DFT results

Q: What does strained cells' levels (r2SCAN, without spin-orbit coupling) give for MgCd2O3 [P-3m1, no. 164] (temperature: 300, bands: hse06, carriers: holes, doping: 19)?
A: The valence-band deformation potential is 0.7 eV.

Q: What does r2SCAN give for FeSb2O6 [P42/mnm, no. 136]?
A: The density of states at the Fermi level with spin-orbit coupling is 0.17 per eV per atom.